Crystal & Symmetry & Case & Theory & Result \\
\hline
AuAg14Zn & Amm2 & neutral H interstitial, 32-atom cell & r2SCAN & greatest distance moved by any host atom 0.048 Å \\
trigonal Ru₂Al₃ & P-3m1, trigonal & - & TM & atomic volume 15 Å^3/atom \\
rhombohedral Ag₃CaTe₃ & R-3, rhombohedral & - & r2SCAN+rVV10 & imaginary dielectric function ε2 (interband only) at 3 eV 0.59; imaginary dielectric function ε2 (interband only) at 5 eV 9.2 \\
tetragonal Sn₃InZn₄Ba₂ & P-4m2, tetragonal & - & r2SCAN & ε1 at 633 nm 6.7; imaginary dielectric function ε2(633 nm) 22 \\
RbBaUS4 & I4mm & - & r2SCAN+rVV10 & hull distance 5 meV per atom; cohesion energy 4.93 eV atom⁻¹; ρ_calc 4.57 g/cm^3; DFT+SOC formation energy -1.888 eV atom⁻¹ \\
cubic double perovskite strontium aluminum niobate & - & arsenic incorporated on the oxygen sublattice, substitution level 1/24 & HSE06 & theoretical largest eigenvalue gap in the neighborhood of the Fermi level 1.752 eV; theoretical HOMO-LUMO gap 0.697 eV; M_tot per cell 1 μ_B; largest local spin magnetic moment μ_spin 0.360 μ_B \\
orthorhombic ruthenium sesquisilicide & - & - & SCAN & formation energy -0.7 eV atom⁻¹ \\
tetragonal Sn₃ZrLa₄ & I4/mcm, tetragonal & - & r2SCAN & n(La 5d) per atom summed over filled states 2.2; normalized first moment of the occupied La 5d projected density of states about EF -1.68 eV; n(La 4f) per atom summed over filled states 0.1; normalized first moment of the occupied La 4f projected density of states about EF -1.27 eV; n(Zr 4d) per atom summed over filled states 2.9; normalized first moment of the occupied Zr 4d projected density of states about EF -1.48 eV \\